Task: estimate the r2SCAN result for orthorhombic La2Ni2Sn3 [Cmcm].
Answer: Bader partial charge averaged over La sites 1.38 e, Bader partial charge averaged over Ni sites -0.40 e and Bader partial charge averaged over Sn sites -0.65 e

Task: estimate the r²SCAN with HSE06 band edges result for CdTe (110) with a WB2 overlayer (remark: this method failed its lab check).
Answer: Schottky barrier to the conduction band 0.22 eV and Schottky barrier to the valence band 1.02 eV

Task: estimate the r2SCAN result for orthorhombic CuScTcS4 [Imm2].
Answer: bulk modulus B_0 87 GPa

Task: estimate the r2SCAN result for Sr2IrAuC [P4/mmm].
Answer: unscreened plasma energy of the conduction electrons 4.43 eV, minimum unscreened plasma energy over polarizations 2.30 eV, energy of the lowest-lying plasmon 12.85 eV, absorptance averaged over the solar spectrum in the opaque limit 51 %, VLT (10 nm film) 37 % and energy width ΔE of the hyperbolic window 0.58 eV